Simulation summary

When Sn2S3Se (space group Cm) is calculated with PBE+D3(BJ), the conventional cell volume (12 atoms) is 280.5 Å³. When BaMg5Pt2 (space group Immm) is calculated with PET-OMat-S (machine-learned potential), the volume of the conventional unit cell is 383.8 Å³, the number of atoms in the cell is 16 and the volume per atom is 23.99 Å³.